DFT results

According to r²SCAN, InAlO2 [No. 166] (temp. 300 K) (remark: These force constants put the top of the spectrum at 704 cm⁻¹, where frozen waves give 798, so the fit is doubtful; metallic, and in good metals electrons carry most of the heat; the lattice part leaves out scattering by electrons, so may be too high) has an a-axis lattice thermal conductivity of a single 100 nm grain of 27 W/(m K), an intragranular κ_lat along the b axis (grain size 100 nm) of 27 W/(m K) and a lattice contribution to the thermal conductivity along c within one grain of size 100 nm of 7.1 W/(m K).

According to HSE06+D3, TlBi3In7SbS18 [No. 6] has a volume per atom of 22.6 Å³ per atom.

According to r²SCAN, NiPt3Ge4 [No. 6] has an elastic shear modulus of 63.8 GPa, an elastic modulus (E) of 168 GPa, a Poisson's ratio of 0.32, a density ρ of 12.4 g/cm3, a bulk modulus of elasticity of 156 GPa and a universal elastic anisotropy (A_U) of 0.34.

At the r²SCAN level, LiLa2O2 [No. 139] shows a net spin moment of 0.00 μB/atom.